Computed values

PtSe2 monolayer/Co(0001) interface | r2SCAN+rVV10 | work per unit area to rigidly separate the interface 1.504 J/m^2 | monolayer–substrate separation 2.223 angstrom | WF of the contact 5.104 eV | vacuum-level shift ΔE_vac upon sheet adsorption -0.113 eV
antimonene monolayer/NiSi2(110) interface | r2SCAN+rVV10 | work per unit area to rigidly separate the interface 0.572 J/m^2 | monolayer–substrate separation 2.70 angstrom | WF of the contact 4.86 eV | vacuum-level shift ΔE_vac upon sheet adsorption -0.634 eV
monolayer GeSe on TiC(100) | r2SCAN+rVV10 (remark: the sheet didn't stay whole) | work per unit area to rigidly separate the interface 0.847 J/m^2 | monolayer–substrate separation 2.85 angstrom | WF of the contact 4.64 eV | vacuum-level shift ΔE_vac upon sheet adsorption 0.362 eV
MoS2 monolayer/Rh(110) interface | r2SCAN+rVV10 | work per unit area to rigidly separate the interface 1.99 J/m^2 | monolayer–substrate separation 2.12 angstrom | WF of the contact 4.48 eV
BiOCl monolayer/Cu(111) interface | r2SCAN+rVV10 | work per unit area to rigidly separate the interface 0.414 J/m^2 | monolayer–substrate separation 2.67 angstrom | WF of the contact 4.88 eV | vacuum-level shift ΔE_vac upon sheet adsorption -0.491 eV
Sb2Te3 monolayer/Ta(111) interface | r2SCAN+rVV10 (remark: the sheet didn't stay whole) | work per unit area to rigidly separate the interface 4.95 J/m^2 | monolayer–substrate separation 1.33 angstrom | WF of the contact 3.91 eV | vacuum-level shift ΔE_vac upon sheet adsorption 0.741 eV
GaSe monolayer/NbN(100) interface | r2SCAN+rVV10 | work per unit area to rigidly separate the interface 0.862 J/m^2 | monolayer–substrate separation 2.78 angstrom | WF of the contact 3.15 eV | vacuum-level shift ΔE_vac upon sheet adsorption 0.551 eV
monolayer ZrSe2 on Td-WTe2 | r2SCAN+rVV10 | work per unit area to rigidly separate the interface 0.262 J/m^2 | monolayer–substrate separation 3.39 angstrom | WF of the contact 4.51 eV | vacuum-level shift ΔE_vac upon sheet adsorption 0.666 eV
arsenene monolayer/Pb(100) interface | r2SCAN+rVV10 | work per unit area to rigidly separate the interface 0.343 J/m^2 | monolayer–substrate separation 3.20 angstrom | WF of the contact 3.98 eV | vacuum-level shift ΔE_vac upon sheet adsorption 0.225 eV
WSSe monolayer (S side down)/Ag(110) interface | r2SCAN+rVV10 | work per unit area to rigidly separate the interface 0.731 J/m^2 | monolayer–substrate separation 2.52 angstrom | WF of the contact 4.12 eV
MoTe2 monolayer/1T-TaS2 interface | r2SCAN+rVV10 | work per unit area to rigidly separate the interface 0.319 J/m^2 | monolayer–substrate separation 3.475 angstrom | WF of the contact 5.187 eV | vacuum-level shift ΔE_vac upon sheet adsorption -0.322 eV
monolayer ZrS3 on RuO2(110) | r2SCAN+rVV10 | work per unit area to rigidly separate the interface 0.350 J/m^2 | monolayer–substrate separation 2.43 angstrom | WF of the contact 5.44 eV | vacuum-level shift ΔE_vac upon sheet adsorption -0.0293 eV